Formula  Symmetry  System  Theory  Tensile surface stress averaged over directions [N/m]
C15 EuRh₂  -  (311) face, top layer half a plane of Rh, then Eu  DFT (r2SCAN)  1.8
BaH₂TeO₂F₄  Pmn2₁, #31  (100) face, top layer H, then OF  DFT (r2SCAN)  0.2
Mn2TaAl  Fm-3m  (110) surface, ending in Mn2TaAl over Mn2TaAl  DFT (r2SCAN)  0.8
ZrPtSi  Pnma, #62  (210) face, top layer Si, then Zr  DFT (r2SCAN)  2.3
Fe3Si2O8  P21/c  (100) surface, ending in O over FeSiO2  r2SCAN+U  0.7
La₅Au₂  C2/c, #15  (100) face, top layer half a plane of La, then La and Au  DFT (r2SCAN)  1.1
ThAs  Fm3̄m, #225  (110) face, top layer half a plane of ThAs, then ThAs  r2SCAN+rVV10  1.2
YB₆  Pm3̄m, #221  (111) face, top layer 3 B, then Y  DFT (r2SCAN)  0.8